Computed values

According to mBEEF, FeMg4STe4 in I-4 (remark: another spin order may be lower) has a total magnetic moment of 4.0 μB per formula unit. According to r2SCAN meta-GGA, AsPdS in P2_13 has a total magnetic moment of 0.00 μB per formula unit. According to r2SCAN+D4, ClH5NP in Pmn2_1 has a total magnetic moment of 0.00 μB per formula unit. At the DFT (PBEsol) level, FeNi3 in I4/mmm shows a total magnetic moment of 4.51 μB per formula unit. At the r2SCAN+U level, Gd3CuO6 in R-3 (remark: the magnetic order is undecided) shows a total magnetic moment of 19.0 μB per formula unit. At the DFT (PBEsol) level, full-Heusler AlCrRu2 in Fm-3m (remark: not the ground state) shows a total magnetic moment of 1.04 μB per formula unit. At the PBEsol+SOC level, CdPu3 in P4mm shows a total magnetic moment of 0.00 μB per formula unit. At the r2SCAN meta-GGA level, BeW2 in I4/mcm shows a total magnetic moment of 0.00 μB per formula unit. According to HSE06 hybrid DFT, cubic double perovskite MnMoO6Sr2 in Fm-3m (remark: other calculations of this phase find no net moment) has a total magnetic moment of 5.00 μB per formula unit. According to r2SCAN meta-GGA, MnNi2V3O9 in Cmc21 (remark: another spin order may be lower) has a total magnetic moment of 12.0 μB per formula unit. At the r2SCAN meta-GGA level, Mg3SrZn2 in P6/mmm shows a total magnetic moment of 0.00 μB per formula unit. According to DFT (PBEsol), Au2EuMg2 in I4/mmm (remark: another spin order may be lower) has a total magnetic moment of 7.07 μB per formula unit. According to HSE06 hybrid DFT, cubic CeO2 has a total magnetic moment of 0.00 μB per formula unit. According to r2SCAN meta-GGA, Mo26U in Im-3m has a total magnetic moment of 0.00 μB per formula unit. At the DFT (PBEsol) level, Ag2MnRh5 in I4/mmm (remark: not the ground state) shows a total magnetic moment of 2.23 μB per formula unit. At the r2SCAN meta-GGA level, antiperovskite CCdNi3 shows a total magnetic moment of 0.00 μB per formula unit. At the r2SCAN+rVV10 level, Co2Ga2IrNi3 in P-4m2 (remark: another spin order may be lower) shows a total magnetic moment of 4.66 μB per formula unit. According to HSE06+D3(BJ), Cl3CoNa in Cmc2_1 (remark: another spin order may be lower) has a total magnetic moment of 3.0 μB per formula unit. According to DFT (PBE), IrLiSn4 in I4/mcm has a total magnetic moment of 0.00 μB per formula unit. According to r2SCAN meta-GGA, TlSrHfSbO6 in F-43m has a total magnetic moment of 0.00 μB per formula unit. At the PBE+U level, Ac2MnNiO6 in Fm-3m shows a total magnetic moment of 5.0 μB per formula unit. According to r2SCAN meta-GGA, CCo4Fe4 in I4/mmm has a total magnetic moment of 18.75 μB per formula unit. According to r2SCAN meta-GGA, GaGeRu2 in Fm-3m has a total magnetic moment of 0.00 μB per formula unit. According to r2SCAN meta-GGA, AuBaH in Cmcm has a total magnetic moment of 0.00 μB per formula unit. According to HSE06 hybrid DFT, Bi2NiU in P4/nmm (remark: not the ground state) has a total magnetic moment of 2.32 μB per formula unit. At the r2SCAN meta-GGA level, F4Gd3S2 in I4/mmm (remark: doubtful: the run may have ended in a false, metastable or unconverged electronic or spin state; another spin order may be lower) shows a total magnetic moment of 20.68 μB per formula unit. At the r2SCAN meta-GGA level, AuCs5Sn4 in Cc shows a total magnetic moment of 0.00 μB per formula unit. At the r2SCAN+rVV10 level, GeHfIn2Te6 in P2_1/m shows a total magnetic moment of 0.00 μB per formula unit. At the r2SCAN meta-GGA level, FeSi2Ti2 in C2/m shows a total magnetic moment of 0.00 μB per formula unit. According to r2SCAN meta-GGA, Co4Pd in Immm (remark: another spin order may be lower) has a total magnetic moment of 7.71 μB per formula unit. According to r2SCAN+U+rVV10, MnMo2O4 in I4_1/amd has a total magnetic moment of 0.00 μB per formula unit. According to r2SCAN meta-GGA, LaCoN in P63/mmc has a total magnetic moment of 0.00 μB per formula unit.